DFT results

IInO₆Ra (P312)
functional: B3LYP
remark: without LO-TO splitting
top optical phonon: 681 cm⁻¹